DFT results

Sr5Mg4Ga (space group P4/mmm) by DFT-r2SCAN => partial DOS of Sr 4d states at EF per eV and Sr atom 0.90, partial DOS of Ga 4s states at EF per eV and Ga atom 0.024, partial DOS of Ga 4p states at EF per eV and Ga atom 0.84
Be3Ge2SiAs6 (space group Fdd2) by DFT-r2SCAN => ΔEf -0.26 eV/atom